Computed values

We ran r2SCAN on Sc₂CrTeO₈ in Cmmm and found that its 1D u_rms(Sc) at 298 K is 0.065 Å, its 1D u_rms(Cr) at 298 K is 0.058 Å, its 1D u_rms(Te) at 298 K is 0.051 Å and its 1D u_rms(O) at 298 K is 0.075 Å.